Simulation summary

Within HSE06 hybrid DFT, a (0001) film of Cu3Si (about 8 Å thick, with Au for the outermost Cu) is found to have a calculated energy gap of 0.00 eV.

the Ta-Ru-Zn compound TaRuZn in Cmcm, No. 63 was studied in r2SCAN meta-GGA, where its per-atom electron population of the occupied Ta(5d) states equals 4.0, its Ta 5d-band center vs. E_F (occupied states) equals -2.59 eV, its per-atom electron population of the occupied Ru(4d) states equals 7.5, its Ru 4d-band center vs. E_F (occupied states) equals -2.77 eV, its per-atom electron population of the occupied Zn(3d) states equals 9.9 and its Zn 3d-band center vs. E_F (occupied states) equals -7.59 eV.

Within r2SCAN meta-GGA, the (110) surface of Cd21PtSe22 in P-1 (remark: perhaps lowered by a distortion) is found to have a surface energy per unit area of 0.46 J/m².

the magnesium titanium oxide MgTi2O4 in R3m, No. 160 was studied in r²SCAN+DMFT at 600 K, where its relative DMFT spectral weight of the magnetic ions at the poorer gap edge (taken as 0 for no gap or a gap set by a wide band) equals 0.00 %.

Within MACE-MPA-0 (machine-learned potential), the rubidium barium tin telluride Rb2BaSn2Te4 in C2/m, No. 12 is found to have a lowest ω_opt(Γ) (< 0 if imaginary) of 29.48 1/cm.

Within r2SCAN meta-GGA, the Ba-Ca-Au-Sn compound BaCaAu2Sn2 in P-3m1, No. 164 is found to have an intensity reflection coefficient at 450 nm of 47 %, an intensity reflection coefficient at 550 nm of 51 %, an intensity reflection coefficient at 633 nm of 47 % and an intensity reflection coefficient at 650 nm of 45 %.

the Pd-Au-Sn compound PdAu3Sn6 in P3m1, No. 156 (-0.8% biaxial strain in the (0001) plane) was studied in r2SCAN meta-GGA, where its strain energy equals 1.127 meV atom⁻¹ and its avg. in-plane stress (+ = tension) equals -0.917 GPa.

the neptunium iridium phosphide NpIr2P2 in P4/nmm, No. 129 was studied in r2SCAN meta-GGA, where its Np spin moment magnitude (with SOC) equals 3.34 μB.

Sc4CoRu3C8 in I-42m (at 3 GPa) was studied in DFT (PBEsol), where its D(E) averaged from about 0.4 eV below to about 0.4 eV above E_F equals 0.427 states/eV per atom.

the Zn-Ga-Al compound ZnGaAl5 in P4/mmm, No. 123 was studied in r2SCAN meta-GGA, where its width of the hyperbolic frequency range equals 0.00 eV and its interband ε_2 averaged over 800–2500 nm equals 65.

Within r²SCAN+rVV10, ilmenite-type CaSnO3(01-12) covered by Ru2Si(001), fit 2 (remark: this method failed a lab check: work of separation) is found to have a work of separation W_sep of 1.71 J/m².

Within r²SCAN+rVV10, Rb4HgP2S8 in P-1 is found to have an average volume per atom of 27.8 Å^3/atom.

Within r2SCAN meta-GGA, the barium gold indium germanide BaAu2InGe in P4/nmm, No. 129 is found to have a bulk modulus of 69 GPa.

Within PET-OMAD-S (machine-learned potential), BaSr3SeTe3 in Amm2, No. 38 is found to have an average volume per atom of 35.8 Å^3/atom.

the strontium silver copper sulfide Sr2AgCuS4 in C2/m, No. 12 was studied in PBEsol+DMFT, where its calculated energy gap equals 0.42 eV.

Within r²SCAN+rVV10, the (101) surface of Tm5S7 in C2/m is found to have a surface energy per unit area of 0.90 J/m².

the cesium potassium yttrium fluoride Cs3K2YF9 in P-3m1, No. 164 was studied in r2SCAN meta-GGA, where its magnetic moment per atom equals 0.07 μB/atom.

Within r2SCAN meta-GGA, the praseodymium nickel germanide PrNiGe in P63/mmc, No. 194 (no spin) is found to have an average volume per atom of 20.6 Å^3/atom.

MgInBr3 in Pnma was studied in HSE06 hybrid DFT, where its calculated energy gap equals 2.45 eV.

Within r2SCAN meta-GGA, a (010) slab of strontium silver gold oxide Sr2AgAuO4 in C2/m, No. 12 (top layer half a plane of Sr, then O, from the bulk band edges) is found to have a surface ionization potential (IP) of 2.49 eV.

Within r²SCAN+rVV10, CaO(100) covered by Ni(100) (remark: this method failed a lab check: work of separation) is found to have a work of separation W_sep of 1.44 J/m².

Within r2SCAN meta-GGA, the zirconium copper boride Zr2CuB2 in Cmmm, No. 65 is found to have a V_zz(Zr) of 1.76 ×10²¹ V/m², a Zr quadrupolar asymmetry parameter η_Q of 0.97, an abs(C_Q) for Zr of 7.50 MHz, a highest zero-field quadrupole resonance frequency of the Zr nuclei of 1.99 MHz, a V_zz(Cu) of -3.58 ×10²¹ V/m² and a Cu quadrupolar asymmetry parameter η_Q of 0.34.

Within r²SCAN with spin–orbit coupling, C6H20CuMnO16 in P-1, No. 2 is found to have a spin magnetization μ₀M of 0.13 T.

Within r²SCAN with HSE06 band edges, an Al-on-Sn substitution in Be2SnGeAs4 in I-4, No. 82 is found to have a charge-state transition level (-1/0) referenced to the VBM of 0.03 eV and a charge-state transition level (-1/0) under the CBM of 1.28 eV.